First-principles data

crystal  space group  method  result
Ag3O4  P21/c  MACE-MPA-0 (machine-learned potential)  unit cell volume (Z = 2) 192.0 Å³
NaSc6Hf7N14  R-3, #148  r²SCAN  unit cell volume (hexagonal axes) 969.4 Å³; number of atoms in the cell 84
KZnCl3  Pm-3m, #221  GGA-PBEsol  unit cell volume (Z = 1) 115.3 Å³; volume per atom 23.05 Å³
Lu2Te7  C2/m, #12  r²SCAN+rVV10  unit cell volume (Z = 4) 1203 Å³
BaCaMg  Imma, #74  vdW-DF2  unit cell volume 508.5 Å³; number of formula units Z 4
LiAgCuF6  C2/c  r²SCAN  unit cell volume (36 atoms) 416.9 Å³
RbTaO3  Cmmm, #65  SevenNet-0+D3(BJ) (machine-learned potential)  unit cell volume 282.0 Å³; number of atoms in the cell 20
Ti2NbAl  I4/mmm, #139  r²SCAN  unit cell volume (Z = 4) 268.0 Å³; volume per atom 16.75 Å³